Simulation summary

galaxite (manganese(II) aluminate) / r²SCAN+D3 (remark: D3 may have made this false) / cell volume V: 545.4 Å³ / number of atoms in the cell: 56
Cd2STe2Zn (Imm2, no. 44) / LDA / cell volume: 332.8 Å³ / number of formula units Z: 2 / volume per atom: 27.73 Å³
CNa6Se (P-6m2, no. 187) / PBEsol / unit-cell volume: 179.6 Å³ / number of atoms in the cell: 8
BiIrTe (Pmn21, no. 31) / PBEsol / unit cell volume (6 atoms): 144.8 Å³
Au2HgSe2SiTe2 (Fmm2, no. 42) / PBEsol / unit cell volume (32 atoms): 882.4 Å³
LuSe (P63mc) / PET-OMAD-S (machine-learned potential) / volume of the unit cell: 113.9 Å³ / number of atoms in the cell: 4
AlClF4In2 (P4/mmm, no. 123) / r²SCAN+rVV10 / volume of the conventional unit cell: 134.0 Å³ / number of atoms in the cell: 8 / volume per atom: 16.75 Å³
CuMgZnZr (F-43m, no. 216) / WC / unit cell volume: 258.1 Å³ / number of atoms in the cell: 16
CdCo3S4 (P-43m, no. 215) / r2SCAN / unit-cell volume (Z = 1): 158.2 Å³
V4O5F7 (P1) / r²SCAN+U / unit cell volume (Z = 1): 197.1 Å³
corundum-type indium sesquioxide (R-3c, no. 167) / r2SCAN / volume of the conventional unit cell (hexagonal axes): 382.5 Å³ / number of atoms in the cell: 30 / volume per atom: 12.75 Å³
O5V4 (I4/m, no. 87) / r²SCAN+U / unit-cell volume (Z = 2): 182.3 Å³
Ni2TiO4 (nickel orthotitanate) (Fd-3m, no. 227) / MACE-MPA-0 (machine-learned potential) / cell volume: 600.0 Å³ / number of formula units Z: 8
AuLaMgZn (Imm2, no. 44) / r2SCAN / unit-cell volume (Z = 2): 179.7 Å³
Ti2HgI2Br2 (C2/m) / LDA / cell volume: 371.0 Å³ / number of formula units Z: 2 / volume per atom: 26.50 Å³
In3PdSr2 (P3m1, no. 156) / r2SCAN / unit-cell volume (6 atoms): 173.9 Å³
ordered CuInS0.5TeSe0.5 (P1, no. 1) / PET-MAD-S 1.6 (machine-learned potential) / cell volume V: 210.4 Å³ / number of atoms in the cell: 8
BiCsNa2 (Pmmn, no. 59) / r2SCAN / unit cell volume: 328.3 Å³ / number of atoms in the cell: 8
BGaN2 (P3m1, no. 156) / LDA / unit-cell volume: 34.40 Å³ / number of atoms in the cell: 4
N3NbTiZr (P6322, no. 182) / HISS / cell volume (12 atoms): 130.4 Å³
MnZrO3 (R-3) / SevenNet-0 (machine-learned potential) / cell volume V (hexagonal axes, Z = 6): 384.2 Å³ / volume per atom: 12.81 Å³
RaCu2Cl6 (Immm) / PBEsol / unit cell volume (18 atoms): 429.6 Å³ / volume per atom: 23.87 Å³
B3CCo2Gd2 (P1, no. 1) / r2SCAN / unit-cell volume: 106.5 Å³ / number of atoms in the cell: 8
Al3GaP4 (P-43m, no. 215) / PBE / cell volume V: 166.7 Å³ / number of formula units Z: 1